Calculations on cubic CsNiCl3 (caesium nickel chloride) (Pm-3m, #221) with GGA-PBE yield a unit-cell volume (5 atoms) of 121.4 Å³.
With GGA-PBEsol, we obtain for rhombohedral K3TaSeTe3 (R3m, #160) a conventional cell volume (hexagonal axes, Z = 3) of 863.0 Å³.
With PET-OMat-S (machine-learned potential), we obtain for rhombohedral Sc4Rh2CoPd (R-3m, #166) a cell volume V (hexagonal axes, 24 atoms) of 404.7 Å³ and a volume per atom of 16.86 Å³.
With PET-OMat-S (machine-learned potential), we obtain for orthorhombic TiNbMoN3 (Imm2, #44) a unit cell volume of 123.2 Å³ and a number of atoms in the cell of 12.
With GGA-PBE, we obtain for NdAuSn (P63mc) a unit-cell volume of 152.4 Å³ and a number of atoms in the cell of 6.
With DFT-LDA, we obtain for gahnite (zinc aluminate) a unit cell volume of 513.1 Å³, a number of atoms in the cell of 56 and a volume per atom of 9.162 Å³.
Calculations on trigonal InAlPAs (P3m1, #156) with GFN1-xTB (tight binding) yield a conventional cell volume (4 atoms) of 94.99 Å³.
Calculations on tetragonal ScCu2O4 (I4_1/a, #88) with r2SCAN meta-GGA yield a unit-cell volume (Z = 4) of 277.7 Å³.
With r²SCAN+SOC, we obtain for trigonal Ti6Y2N (P-3m1, #164) a volume of the conventional unit cell (Z = 1) of 170.3 Å³.
Calculations on cubic Laves phase ScNi2 with HSEsol yield a volume of the conventional unit cell of 313.9 Å³, a number of atoms in the cell of 24 and a volume per atom of 13.08 Å³.
Calculations on triclinic MgGa2SeSTe2 (P1, #1) with PBEsol+D3(BJ) yield a cell volume V of 183.0 Å³ and a number of formula units Z of 1.
Calculations on cubic V2MoIr (Fm-3m, #225) with PET-OMat-S (machine-learned potential) yield a volume of the conventional unit cell of 225.8 Å³, a number of formula units Z of 4 and a volume per atom of 14.11 Å³.
With SevenNet-0 (machine-learned potential), we obtain for Sr3Ge2O7 (I4/mmm) a cell volume V (Z = 2) of 303.7 Å³.
With GGA-PBE, we obtain for K3Br3F10 (Cmmm) a unit cell volume (32 atoms) of 879.0 Å³.
With r2SCAN meta-GGA, we obtain for rhombohedral HfZrCN (R3m, #160) a volume of the conventional unit cell (hexagonal axes, Z = 3) of 147.8 Å³.
With r²SCAN+rVV10, we obtain for triclinic GdFe(NH2)6 (P-1, #2) a unit cell volume of 302.8 Å³ and a number of formula units Z of 2.